We ran PBEsol on monoclinic HfVO₄ (P2₁/c) and found that its bulk elastic modulus is 218 GPa.
We ran vdW-DF3-opt2 on cubic MgZn₃Se₄ (P-43m) and found that its bulk elastic modulus is 58 GPa.
We ran r²SCAN on monoclinic NaAl₃Si₃O₁₁ (P2₁/c) and found that its bulk elastic modulus is 47 GPa.
We ran r²SCAN on Ca2Pd6ZnB (R-3m) and found that its bulk elastic modulus is 107 GPa.